First-principles data

| crystal | space group | functional | longest center-to-vertex distance in the P coordination polyhedron [Å] |
|---|---|---|---|
| K2Na2MgZn3P4 | Fmm2 | hybrid DFT (HSE06) | 2.571 |